Simulation summary

## orthorhombic Pd<sub>3</sub>Mo (Pmmn, No. 59)
DFT (LDA) results
volume of the conventional unit cell (Z = 2): 113.5 Å³